C13H15CdI2N5 (P-1, #2); r²SCAN+rVV10; cell volume V (72 atoms) 846.0 Å³; volume per atom 11.75 Å³
MgZn2O3 (Cmc21, #36); DFT (LDA); volume of the conventional unit cell (Z = 4) 278.6 Å³